First-principles data

- Na2CrO2 in P-3m1, no. 164, wavelength: 633, thickness: 10: DFT (r2SCAN) a* value 25, CIE b* 41, C* (CIE L*C*h) 48, solar absorption efficiency of a flat surface 49 %, daylight transmittance at a film thickness of 10 nm 88 %, red-green coordinate a* minus yellow-blue coordinate b* -15
- Cs7GaAs2 in Immm, no. 71, wavelength: 555, thickness: 200: DFT (r2SCAN) a* value 2, CIE b* -12, C* (CIE L*C*h) 12, solar absorption efficiency of a flat surface 76 %, daylight transmittance at a film thickness of 200 nm 8 %, hyperbolic bandwidth 0.00 eV
- Mg4Ti7VO16 in R-3m, no. 166, wavelength: 633, thickness: 10: DFT (r2SCAN) a* value 37, CIE b* 21, C* (CIE L*C*h) 42, solar absorption efficiency of a flat surface 71 %, daylight transmittance at a film thickness of 10 nm 89 %, average 400–700 nm optical absorption per particle volume for a small spherical nanoparticle in water 13.6 μm² per μm³